Simulation summary

Crystal	Symmetry	System	Theory	Remark	Surface IP_HSE06 [eV]	E$_{vac}$ − E$_{C}$ (HSE06) [eV]
MgAl2SiP4	Pmn21	(010) surface, against: water	HSE06, as a correction to r2SCAN+rVV10	about 0.3 eV less on a face of like energy	5.99	3.56